DFT results

## PaUTi2O8 (No. 1)
r2SCAN+U results
calculated band gap: 0.7 eV

## Sc3NiSn2 (No. 62)
r²SCAN results
net magnetic moment: 0.1 μB/atom

## P63/mmc NbSe2(0001) on R-3 MgTiO3(0001)
r2SCAN+rVV10 results
shortest distance across: 2.74 Å
interface dipole: -0.277 eV

## Ba3ZnRu2O9 (No. 194)
r2SCAN shifted to the HSE06 gap results
refractive index at long wavelengths: 2.35
electronic permittivity: 5.52
refractive index at 589 nm: 2.53
birefringence at long wavelengths: 0.150
birefringence at 589 nm: 0.274
onset of direct absorption at 1 per μm: 2.80 eV

## SrSiP2 (No. 122)
r²SCAN results
mean electron effective mass: 0.53 m_e

## NaAgMoBr6 (No. 163)
r2SCAN+U+rVV10 results
electron mass (in the ab plane): 1.7 m_e
electron mass (along c): 1.1 m_e

## orthorhombic Ba2ZnAs2(110) on a tetragonal InGaAs2(100) [zincblende (110)] substrate
r2SCAN+rVV10 results
work of separation: 0.706 J/m²
shortest distance across: 2.75 Å
interface dipole: -2.02 eV

## IrNb15S32 (No. 1)
r2SCAN+rVV10 results
formation energy: -1.1 eV/atom

## Ba2HfTe2S2 (No. 139), absolute temperature 600 K
r2SCAN+rVV10 results
median free path (heat carriers): 11 nm
median speed (heat carriers): 1.9 km/s
median lifetime (heat carriers): 5.4 ps

## K2HfSi3O9 (P63/m)
r2SCAN shifted to the HSE06 gap results
refractive index at long wavelengths: 1.62
electronic permittivity: 2.62
refractive index at 589 nm: 1.63
birefringence at long wavelengths: 0.021
birefringence at 589 nm: 0.023
Abbe number: 66

## Ag2AuZn4 (No. 65)
r²SCAN results
mean Bader basin volume (Ag): 17.9 Å³
mean Bader basin volume (Au): 22.1 Å³
mean Bader basin volume (Zn): 14.6 Å³

## Ti4PAsBi2 (No. 10)
HSE06 results
volume: 19 Å³/atom

## HfCu2Zn (No. 123)
LDA results
remark: without LO-TO splitting
highest zone-center phonon frequency: 207 cm-1

## MgCaScIn (No. 216)
PBEsol results
lowest optical phonon at the zone centre (negative if imaginary): 124.3 cm⁻¹
electron-phonon coupling constant λ: 0.130
electrons' mean free path at 300 K: 13.18 nm

## Y10RuAl3 (No. 194)
r²SCAN results
electrons outside the atoms per formula unit: 0.88

## TaSb3O8 (P1)
r²SCAN results
energy above hull: 1 meV/atom
cohesive energy: 5.15 eV/atom
density: 7.01 g/cm³
formation energy with spin-orbit coupling: -1.948 eV/atom